| crystal | symmetry | method | remark | net magnetic moment [μB/formula unit] |
|---|---|---|---|---|
| HgCdTi2O6 | R3, No. 146 | DFT-HSE06 | - | 0.00 |
| YCoGa | Pnma, No. 62 | DFT-r2SCAN | - | 0.00 |
| Zr3Ir | I-42m, No. 121 | DFT-r2SCAN | - | 0.25 |
| MnFePd6 | P4/mmm, No. 123 | DFT-PBE | - | 8.7 |
| LuPt2BeSi | P4/nmm, No. 129 | DFT-r2SCAN | - | 0.00 |
| Co2NiAl | P4/mmm, No. 123 | PBEsol+SOC | other calculations of this phase find no net moment | 2.77 |
| V2Fe3C2 | C2/c, No. 15 | DFT-PBE | - | 0.00 |
| gamma-cesium lead iodide | Pnma, No. 62 | DFT-PBE | - | 0.00 |